DFT results

We ran HSE06 + SOC on Zn0.0625Mg0.9375S/In0.4375Al0.5625P on Ge(110) and found that its valence band discontinuity ΔEv (positive if higher in the first layer) is -1.840 eV, its computed bandgap of the first layer is 4.373 eV and its computed bandgap of the second layer is 2.196 eV. We ran DFT-r2SCAN on Ti2PtGa [P4/mmm, no. 123] and found that its density of states at the Fermi level is 0.73 per eV per atom. When Ba3Po2Se [P-3m1] is calculated with r²SCAN+rVV10, the effective mass of electrons in the (001) plane is 0.39 m_e and the electron m* (∥ c) is 0.40 m_e. We ran r²SCAN+U+rVV10 on FeVO4 [P-1, no. 2] and found that its maximum spin moment within an atomic sphere is 3.95 μB. We ran DFT-r2SCAN on Y4ScS5 [I4/mmm] and found that its bare plasma frequency ωpl is 6.20 eV, its r.m.s. Fermi speed is 7.99 ×10⁵ m/s, its resistivity–mean free path product (ρλ) is 10.8 ×10⁻¹⁶ Ω m², its lowest Drude plasma frequency is 5.99 eV, its highest plasma frequency ωp in any direction is 6.30 eV and its ρλ along the most favorable axis is 10.3 ×10⁻¹⁶ Ω m². When Pb3Be2S5 [C2/m, no. 12] is calculated with mBJ, the computed band-gap energy is 1.27 eV. When Na2SrI2Br2 [C2/m, no. 12] is calculated with r²SCAN+rVV10, the mh* along a is 0.56 m_e, the hole effective mass along the b axis is 3.8 m_e and the mh* (⊥ ab plane) is 13 m_e. We ran DFT-r2SCAN on CaMgSn2 [P4/mmm] and found that its elastic stiffness C11 is 68.0 GPa, its elastic stiffness C12 is 33.9 GPa, its elastic stiffness C13 is 31.3 GPa, its elastic stiffness C33 is 90.5 GPa, its elastic stiffness C44 is 20.0 GPa and its elastic stiffness C66 is 31.3 GPa. When Sc3Au4 [I4/mmm, no. 139] is calculated with DFT-r2SCAN, the ρλ along the worst axis is 31.8 ×10⁻¹⁶ Ω m². When Ca5Cr3O12 [Pnma, no. 62] is calculated with r²SCAN+U, the minimum Cr–O interatomic distance is 1.68 Å and the minimum Ca–O interatomic distance is 2.29 Å. We ran r²SCAN+rVV10 on Ir(001)/wurtzite-structured ZnO(11−20) and found that its interlayer distance at the interface is 1.97 Å. When MnFeO3 [P-1, no. 2] is calculated with r²SCAN+U, the E_f is -1.84 eV atom⁻¹.